Calculated properties

compound  space group  method  result
Hf₂CoRh  No. 123  DFT (r2SCAN)  nearest neighbours (Hf–Co) 2.79 Å; nearest neighbours (Hf–Rh) 2.79 Å
Ba₂YWO₆  No. 166  r²SCAN+U  nearest neighbours (W–O) 1.98 Å; nearest neighbours (Y–O) 2.23 Å; nearest neighbours (Ba–O) 2.95 Å
C₁₀H₈Cl₂N₂O₃S₂Sb₂  No. 2  r²SCAN+rVV10  nearest neighbours (H–C) 1.08 Å; nearest neighbours (N–O) 1.33 Å; nearest neighbours (N–C) 1.35 Å; nearest neighbours (C–S) 1.73 Å; nearest neighbours (Sb–O) 1.94 Å; nearest neighbours (Sb–Cl) 2.55 Å
Sc₂Zn₁₅Al₂  No. 166  DFT (r2SCAN)  nearest neighbours (Zn–Zn) 2.47 Å; nearest neighbours (Al–Al) 2.60 Å; nearest neighbours (Sc–Al) 3.00 Å
Nb₂Fe₃Ru  No. 166  DFT (r2SCAN)  nearest neighbours (Fe–Fe) 2.44 Å; nearest neighbours (Fe–Ru) 2.50 Å; nearest neighbours (Nb–Ru) 2.86 Å
CaMg₂Al₆O₁₂  No. 174  DFT (r2SCAN)  nearest neighbours (Al–O) 1.86 Å; nearest neighbours (Mg–O) 2.09 Å; nearest neighbours (Ca–O) 2.39 Å
Ba₆Mg₅Zn  No. 65  DFT (r2SCAN)  nearest neighbours (Ba–Zn) 3.62 Å; nearest neighbours (Ba–Mg) 3.67 Å
CoMnCrO₄  No. 74  r²SCAN+U  nearest neighbours (Co–O) 1.94 Å; nearest neighbours (Cr–O) 1.99 Å; nearest neighbours (Mn–O) 2.00 Å
Na2WF7  C2/c  r²SCAN+U  nearest neighbours (W–F) 1.94 Å; nearest neighbours (Na–F) 2.31 Å
Ba₃SrTa₂O₉  No. 164  DFT (r2SCAN)  nearest neighbours (Ta–O) 1.90 Å; nearest neighbours (Sr–O) 2.38 Å; nearest neighbours (Ba–O) 2.92 Å
type-I clathrate Si  Pm-3n  DFT (r2SCAN)  nearest neighbours (Si–Si) 2.34 Å
Ba₃Ag₂Te₄  No. 12  r²SCAN+rVV10  nearest neighbours (Ag–Te) 2.86 Å; nearest neighbours (Ba–Te) 3.38 Å